Simulation summary

Compound  Symmetry  Method  Result
intermetallic Cu₆Al  R-3  PET-OMat-S (machine-learned potential)  cell volume (hexagonal axes, 21 atoms) 257.2 Å³
α-VTeO₄  -  r2SCAN+D4  cell volume (24 atoms) 314.6 Å³; volume per atom 13.11 Å³
wurtzite BP  -  BLYP  cell volume (Z = 2) 48.49 Å³
ReSiB  I4mm  r2SCAN  cell volume (6 atoms) 65.58 Å³